Simulation summary

| Compound | Space group | System | Theory | CO adsorption energy (HSE06) [eV] |
|---|---|---|---|---|
| Ti2In2N (titanium indium nitride) | #166 | (0001) surface | the study of adsorption in HSE06 (starting from r²SCAN's structures) | 0.00 |